Simulation summary

[r²SCAN] MgNi₁₄Ir intermetallic (Amm2): maximum ρλ over the transport axes = 11.5 ×10⁻¹⁶ Ω m², spin polarisation of the current = 45 %
[r²SCAN] niobium chromium carbide Nb₂Cr₂C₃ (C2/m), (311̄) surface: work function = 4.1 eV
[PBEsol] barium titanium fluoride BaTiF₆ (Cmme): mean clamped-ion dielectric constant = 2.957, isotropically averaged refractive index n(λ → ∞) = 1.720
[r²SCAN] SrZn(CO₃)₂ (R3̄): energy above hull (E_hull) = 23 meV atom⁻¹, E_coh = 5.55 eV/atom, density ρ = 3.92 g/cm³
[r²SCAN] NaZnHP2O7 (P-1): stiffness coefficient c44 = 34.5 GPa, stiffness coefficient c55 = 28.0 GPa, stiffness coefficient c66 = 48.2 GPa, stiffness coefficient c14 = 4.8 GPa, stiffness coefficient c15 = 2.7 GPa, stiffness coefficient c16 = -2.7 GPa
[r²SCAN with HSE06 band edges] magnesium scandium sulfide MgSc₂S₄ (Fd3̄m), Co substitutional on Mg (Co(Mg)): zero-phonon line for electron capture in charge state +1 = 2.31 eV, reorganisation energy λ for electron capture by a centre of charge +1 = 0.37 eV, average phonon energy for electron capture in charge state +1 = 40 meV, PL peak position for radiative electron capture by the +1 charge state = 1.95 eV
[r²SCAN+rVV10 with HSE06 band edges] CdS (P63mc), Cd on S's site, site 2b at 1/3 2/3 0.29, in the growth that favours it most (remark: further charges may be stable): defect formation energy at mid-gap = 1.33 eV
[HSE06] NiAs-type RhBi: theoretical energy band gap = 0.0 eV; vs lab value: band gap 0 eV (B8_1, a metal, no gap)